[DFT-PBEsol] HfV3C4 (Pmm2): cell volume (Z = 1) = 96.65 Å³, volume per atom = 12.08 Å³
[DFT (LDA)] Rh: cell volume (4 atoms) = 53.18 Å³, volume per atom = 13.30 Å³
[DFT-PBE] Fe1 Ni3 (Fm-3m): cell volume = 179.2 Å³, number of atoms in the cell = 16
[vdW-DF-cx] Ge1 Se2 (Ibam): cell volume (Z = 4) = 349.4 Å³, volume per atom = 29.12 Å³
[PBE+rVV10L] WC-type NbN: cell volume = 22.11 Å³, number of formula units Z = 1
[r2SCAN+rVV10] NiTa7 (P4/mmm): cell volume (Z = 1) = 135.2 Å³
[DFT (LDA)] As4 Se3 (R-3m) (remark: doubtful: it relaxed to a cell whose proportions differ from the given one's by over 8%): cell volume (hexagonal axes, Z = 3) = 445.4 Å³
[WC] Pb3 S1 Te2 (P-3m1): cell volume (Z = 1) = 186.8 Å³
[r2SCAN+rVV10] Al1 Bi1 Sn2 (R3m): cell volume (hexagonal axes) = 402.7 Å³, number of atoms in the cell = 12, volume per atom = 33.56 Å³
[DFT-r2SCAN] C1 Hf2 Sn1 (R3m): cell volume (hexagonal axes, Z = 3) = 208.2 Å³
[SevenNet-0 (machine-learned potential)] Ag2 Ni7 Ru3 (P3m1): cell volume = 153.5 Å³, number of formula units Z = 1
[revTPSS] Au1 Br2 Cl1 K4 (P2/m): cell volume = 292.7 Å³, number of formula units Z = 1